{"compound": "FrTaF6", "space_group": "R-3, No. 148", "method": "r²SCAN", "mean Bader charge (Fr) [e]": 0.98, "mean Bader charge (Ta) [e]": 3.29, "mean Bader charge (F) [e]": -0.71}
{"compound": "ordered Mg1.5Zn1.5Al4", "space_group": "Immm, No. 71", "method": "r²SCAN", "mean Bader charge (Mg) [e]": 1.54, "mean Bader charge (Zn) [e]": -0.80, "mean Bader charge (Al) [e]": -0.28}
{"compound": "Y2Mn2C3", "space_group": "C2/m, No. 12", "method": "r²SCAN", "mean Bader charge (Y) [e]": 1.75, "mean Bader charge (Mn) [e]": 0.76, "mean Bader charge (C) [e]": -1.68}
{"compound": "NiRhIr2", "space_group": "C2/m, No. 12", "method": "r²SCAN", "mean Bader charge (Ni) [e]": 0.33, "mean Bader charge (Rh) [e]": 0.04, "mean Bader charge (Ir) [e]": -0.18}
{"compound": "YZrGa", "space_group": "P4/nmm, No. 129", "method": "r²SCAN", "mean Bader charge (Y) [e]": 1.54, "mean Bader charge (Zr) [e]": 0.50, "mean Bader charge (Ga) [e]": -2.04}
{"compound": "C10H17N7O2", "space_group": "P-1, No. 2", "method": "r2SCAN+rVV10", "mean Bader charge (C) [e]": 0.67, "mean Bader charge (H) [e]": 0.07, "mean Bader charge (O) [e]": -0.54, "mean Bader charge (N) [e]": -0.96}
{"compound": "CaCoGa6", "space_group": "P4/mmm, No. 123", "method": "r²SCAN", "mean Bader charge (Ca) [e]": 1.37, "mean Bader charge (Co) [e]": -0.58, "mean Bader charge (Ga) [e]": -0.13}
{"compound": "Np2AsN2", "space_group": "P-3m1, No. 164", "method": "r²SCAN", "mean Bader charge (Np) [e]": 2.02, "mean Bader charge (As) [e]": -1.12, "mean Bader charge (N) [e]": -1.46}
{"compound": "Sc3VNi12", "space_group": "P4/mmm, No. 123", "method": "r²SCAN", "mean Bader charge (Sc) [e]": 1.50, "mean Bader charge (V) [e]": 1.15, "mean Bader charge (Ni) [e]": -0.47}
{"compound": "D019 Ni3In", "method": "r²SCAN", "mean Bader charge (Ni) [e]": -0.17, "mean Bader charge (In) [e]": 0.51}
{"compound": "Ba2TiSe4", "space_group": "P21/m", "method": "r2SCAN+rVV10", "mean Bader charge (Ba) [e]": 1.48, "mean Bader charge (Ti) [e]": 1.64, "mean Bader charge (Se) [e]": -1.15}
{"compound": "Sr2PtAg3", "space_group": "Cm, No. 8", "method": "r²SCAN", "mean Bader charge (Sr) [e]": 1.39, "mean Bader charge (Pt) [e]": -1.24, "mean Bader charge (Ag) [e]": -0.51}
{"compound": "Ba5Sb2", "space_group": "C2/c, No. 15", "method": "r2SCAN+rVV10", "mean Bader charge (Ba) [e]": 0.79, "mean Bader charge (Sb) [e]": -1.97}
{"compound": "Cu3Au2Si", "space_group": "Cm, No. 8", "method": "r²SCAN", "mean Bader charge (Cu) [e]": 0.19, "mean Bader charge (Au) [e]": -0.57, "mean Bader charge (Si) [e]": 0.56}
{"compound": "Sc2PtGa3", "space_group": "Pmm2, No. 25", "method": "r²SCAN", "mean Bader charge (Sc) [e]": 1.57, "mean Bader charge (Pt) [e]": -1.64, "mean Bader charge (Ga) [e]": -0.50}
{"compound": "Ti2SbS", "space_group": "R3m, No. 160", "method": "r²SCAN", "mean Bader charge (Ti) [e]": 1.36, "mean Bader charge (Sb) [e]": -1.05, "mean Bader charge (S) [e]": -1.68}